DFT results

1. tetragonal InCo2Zr2 in P4/mbm, No. 127: r2SCAN meta-GGA field gradient Vzz (Zr) 7.93 ×10²¹ V/m², field gradient's asymmetry (Zr) 0.32, quadrupole coupling size (Zr) 33.7 MHz, highest NQR line (Zr) 9.93 MHz, field gradient Vzz (Co) -4.29 ×10²¹ V/m², field gradient's asymmetry (Co) 0.06
2. hexagonal Al3CoY8 in P6_3mc, No. 186: r2SCAN meta-GGA field gradient Vzz (Co) 0.95 ×10²¹ V/m², field gradient's asymmetry (Co) 0.00, quadrupole coupling size (Co) 9.62 MHz, highest NQR line (Co) 2.06 MHz, field gradient Vzz (Al) 1.10 ×10²¹ V/m², field gradient's asymmetry (Al) 0.61